Q: What does a photovoltaic cell's simulation (drift-diffusion, with HSE06's gap and AMSET on r2SCAN's bands) give for AsTeCl (No. 160) (light: 520, lifetime: 1, gap: HSE06, bands: semilocal)?
A: The optical-to-electrical conversion efficiency under 520 nm laser irradiation is 41.1 %, the open-circuit voltage under 520 nm laser illumination is 1.17 V, the short-circuit current per unit incident power under 520 nm laser illumination is 416 mA/W and the fill factor (FF) under a 520 nm laser is 85 %.